Simulation summary

Calculations on Cd5BeS3Te3 (Cm) with DFT (PBEsol) yield a volume of the unit cell (Z = 2) of 641.4 Å³ and a volume per atom of 26.73 Å³.
Calculations on rock-salt LaBi with revPBE yield a volume of the unit cell of 303.3 Å³, a number of atoms in the cell of 8 and a volume per atom of 37.91 Å³.
With SCAN, we obtain for CaRuAl2 (P4/mmm) a volume of the unit cell (4 atoms) of 71.74 Å³ and a volume per atom of 17.93 Å³.
Calculations on Rh2PdSi2 (P4/mbm) with HSE06 hybrid DFT yield a volume of the unit cell of 132.1 Å³ and a number of formula units Z of 2.
Calculations on MgV4AlC2 (P-6m2) with DFT-LDA yield a volume of the unit cell of 96.44 Å³ and a number of formula units Z of 1.
With r2SCAN meta-GGA, we obtain for B82 Ni2In a volume of the unit cell (6 atoms) of 81.88 Å³ and a volume per atom of 13.65 Å³.
With SevenNet-l3i5+D3(BJ) (machine-learned potential), we obtain for H16As3PF4 (Cm) a volume of the unit cell of 1014 Å³ and a number of formula units Z of 2.
With r2SCAN meta-GGA, we obtain for TaVAl2 (P4/mmm) a volume of the unit cell of 61.59 Å³ and a number of atoms in the cell of 4.
Calculations on Mg3Hf5B8 (P-3m1) with r2SCAN meta-GGA yield a volume of the unit cell of 207.8 Å³ and a number of formula units Z of 1.
With MACE-MPA-0 (machine-learned potential), we obtain for Ba3Ti2SnO9 (Pmm2) a volume of the unit cell of 207.2 Å³, a number of atoms in the cell of 15 and a volume per atom of 13.81 Å³.
With r2SCAN meta-GGA, we obtain for EuCoC2 (Amm2) a volume of the unit cell of 104.2 Å³ and a number of formula units Z of 2.
With PET-MAD-S 1.6 (machine-learned potential), we obtain for SnGe12Si3 (P3m1) a volume of the unit cell (16 atoms) of 369.3 Å³.